Calculated properties

Calculations on V_S⁰ in Ag2Ba3S4 [C2/m, monoclinic] (S-rich limit) with DFT (r2SCAN) yield an E_form of 3.0 eV.